At the r2SCAN+rVV10 with HSE06 band edges level, Al_i in InAs (in the growth that favours it most) (remark: further charges may be stable) shows a defect formation energy at mid-gap of 1.65 eV.